In5GaTe8 (I-4) / PBEsol / unit cell volume 889.0 Å³ / number of formula units Z 2 / volume per atom 31.75 Å³
As2La2Y (#127) / r²SCAN+rVV10 / cell volume V 271.2 Å³ / number of formula units Z 2
Cu5Sn2 (P4/mmm) / PBEsol / volume of the conventional unit cell 106.8 Å³ / number of formula units Z 1
BCsOS (#62) / r²SCAN+rVV10 / cell volume (Z = 4) 371.7 Å³